TaFeRuIr in Pmmm / r2SCAN / rigidity modulus: 103 GPa / Young's modulus E: 272 GPa / ν: 0.32 / volumetric mass density: 15.3 g/cm³ / K: 245 GPa / elastic anisotropy (universal index): 1.7
TmBi2O4I in P4/mmm / r2SCAN (remark: 4f levels left out) / calculated VBM–CBM gap: 1.80 eV